## B₄O₅S in C2
GGA-PBE results
unit cell volume (40 atoms): 1220 Å³